Calculations on RuBe3 [Pm-3m] with GGA-PBE yield a total magnetic moment of 0.00 μB per formula unit.

Calculations on RbAgCrO₄ [P1, #1] with r²SCAN yield a total magnetic moment of 0.00 μB per formula unit.

Calculations on Co(SCN)₂ [C2/m, #12] with r2SCAN+U yield a total magnetic moment of 0.00 μB per formula unit.

With r²SCAN, we obtain for Au₂GaAlO₄ [P-3m1, #164] a total magnetic moment of 0.00 μB per formula unit.

Calculations on BaLaScOsSiO₃ [Pbcm, #57] with r²SCAN yield a total magnetic moment of 0.00 μB per formula unit.

Calculations on Ba3PtCrO6 [C2/c] with PBE+U yield a total magnetic moment of 0.00 μB per formula unit.

Calculations on alumotantite (AlTaO₄) with r2SCAN+rVV10 yield a total magnetic moment of 0.00 μB per formula unit.

Calculations on Rb4MnO4 [P-1] with r²SCAN (remark: another spin order may be lower) yield a total magnetic moment of 3.00 μB per formula unit.